Simulation summary

AuCsSe3 [C2/c], n-type carriers by r2SCAN + SOC => thermopower S with 1e+18 carriers/cm³ at 600 K -525 uV/K, thermopower S with 1e+19 carriers/cm³ at 600 K -333 uV/K, thermopower S with 1e+20 carriers/cm³ at 600 K -183 uV/K, thermopower S with 1e+21 carriers/cm³ at 600 K -98 uV/K
BiK2F8 [C2/m] by r2SCAN => electron DOS effective mass 20 m0, effective DOS N_c (T = 300 K) 2.2e+21 cm^-3, CB1–CB2 separation within the CBM spin channel 0.01 eV, absolute energy difference between the majority- and minority-spin conduction band edges 0.07 eV, hole DOS effective mass 21 m0, effective valence band density of states (300 K) 2.4e+21 cm^-3
MnZrAs2O8 [I-4m2], at 300 K by r2SCAN+U => frequency at 50% cumulative lattice thermal conductivity for 100 nm grains 99 cm^-1, frequency at 90% cumulative lattice thermal conductivity for 100 nm grains 240 cm^-1
scheelite-type ZrGeO4 by r2SCAN => calculated minimum direct band gap 4.724 eV